First-principles data

We ran GGA-PBEsol on HgPbSTe (space group R3m) and found that its volume of the conventional unit cell (hexagonal axes) is 403.2 Å³ and its number of atoms in the cell is 12.
When tetragonal Pb3Sn2S3Se2 (space group I4mm) is calculated with HSE, the volume of the conventional unit cell (Z = 2) is 545.8 Å³.
When Y2MgSe (space group R-3m) is calculated with r2SCAN+rVV10, the volume of the conventional unit cell (hexagonal axes, 12 atoms) is 323.9 Å³.
We ran HSE on orthorhombic AgF2 (space group Pbca) and found that its volume of the conventional unit cell (12 atoms) is 175.8 Å³.
We ran r2SCAN+rVV10 on orthorhombic Ra2MgP2 (space group Cmc2_1) and found that its volume of the conventional unit cell is 649.2 Å³ and its number of formula units Z is 4.
When orthorhombic LiCaSb (space group Pnma) is calculated with r²SCAN, the volume of the conventional unit cell is 294.7 Å³ and the number of atoms in the cell is 12.
When spinel ZnCr2O4 is calculated with revPBE+D3, the volume of the conventional unit cell (Z = 8) is 580.2 Å³.
When monoclinic Mo2As3 (space group C2/m) is calculated with r²SCAN, the volume of the conventional unit cell is 348.8 Å³, the number of formula units Z is 4 and the volume per atom is 17.44 Å³.
When cubic Sn7C (space group P-43m) is calculated with PET-MAD-S 1.6 (machine-learned potential), the volume of the conventional unit cell (Z = 1) is 235.9 Å³.
When La6In2SnGe (space group F222) is calculated with r2SCAN+SOC, the volume of the conventional unit cell is 1249 Å³ and the number of formula units Z is 4.
We ran GGA-PBEsol on orthorhombic GaNbO4 (space group Cmmm) and found that its volume of the conventional unit cell (Z = 2) is 130.7 Å³ and its volume per atom is 10.89 Å³.
We ran r²SCAN on tetragonal Li2HgGeTe4 (space group I-42m) and found that its volume of the conventional unit cell (16 atoms) is 499.0 Å³ and its volume per atom is 31.19 Å³.
When CuBiSCl2 (space group Cmcm) is calculated with PET-MAD-S 1.6 (machine-learned potential), the volume of the conventional unit cell (Z = 4) is 436.6 Å³.
We ran GAM on Cu3Au-type VPt3 and found that its volume of the conventional unit cell (4 atoms) is 60.76 Å³ and its volume per atom is 15.19 Å³.
When monoclinic CaMnF6 (space group C2/m) is calculated with PET-OMat-S (machine-learned potential), the volume of the conventional unit cell is 262.8 Å³ and the number of atoms in the cell is 16.
We ran DFT-LDA on U2OsC2 (space group I4/mmm) and found that its volume of the conventional unit cell (Z = 2) is 141.5 Å³ and its volume per atom is 14.15 Å³.
When rhombohedral HgCd6S7 (space group R3m) is calculated with HSE, the volume of the conventional unit cell (hexagonal axes) is 1076 Å³ and the number of formula units Z is 3.
We ran r2SCAN+rVV10 on Mn3CoP3 (space group Pm) and found that its volume of the conventional unit cell (14 atoms) is 173.6 Å³ and its volume per atom is 12.40 Å³.
We ran GGA-PBEsol on orthorhombic AgGaSe2 (space group Pmn2_1) and found that its volume of the conventional unit cell is 196.9 Å³, its number of atoms in the cell is 8 and its volume per atom is 24.61 Å³.
When trigonal ZrTiSi2O8 (space group P3) is calculated with RPBE, the volume of the conventional unit cell is 243.1 Å³ and the number of formula units Z is 1.
We ran GGA-PBEsol on ScTaB2 (space group Pmn21) and found that its volume of the conventional unit cell is 94.84 Å³ and its number of formula units Z is 2.
We ran r²SCAN on rhombohedral GdNi4Ga2Al (space group R-3m) and found that its volume of the conventional unit cell (hexagonal axes) is 344.1 Å³ and its number of atoms in the cell is 24.
When orthorhombic Sr2SnTiO6 (space group Pmm2) is calculated with PW91, the volume of the conventional unit cell (10 atoms) is 132.6 Å³ and the volume per atom is 13.26 Å³.
We ran PET-OMat-S (machine-learned potential) on ZrNbSi2 (space group Pmmm) and found that its volume of the conventional unit cell (Z = 1) is 68.28 Å³ and its volume per atom is 17.07 Å³.
When orthorhombic CeYSc2O6 (space group Pmn2_1) is calculated with r²SCAN, the volume of the conventional unit cell (20 atoms) is 253.8 Å³.
When cubic Na2O (space group Pn-3m) is calculated with PET-OMat-S (machine-learned potential), the volume of the conventional unit cell (Z = 2) is 129.2 Å³.
When cubic BaZrO3 (space group Pm-3m) is calculated with HSE, the volume of the conventional unit cell is 73.72 Å³ and the number of formula units Z is 1.
We ran HSE on orthorhombic YTh2GeSi4 (space group Cmcm) and found that its volume of the conventional unit cell is 665.9 Å³ and its number of formula units Z is 4.
When monoclinic Fe3Co2Ni3 (space group Pm) is calculated with EAM (force field), the volume of the conventional unit cell is 89.65 Å³, the number of atoms in the cell is 8 and the volume per atom is 11.21 Å³.
We ran PET-OMat-S (machine-learned potential) on rhombohedral Cd5SSe2Te2 (space group R3m) and found that its volume of the conventional unit cell (hexagonal axes) is 752.5 Å³ and its number of formula units Z is 3.
When ScCoPtIn (space group F-43m) is calculated with r²SCAN, the volume of the conventional unit cell (16 atoms) is 265.3 Å³.
We ran r²SCAN on monoclinic Zn8NiTa15N32 (space group C2) and found that its volume of the conventional unit cell (Z = 2) is 1319 Å³ and its volume per atom is 11.78 Å³.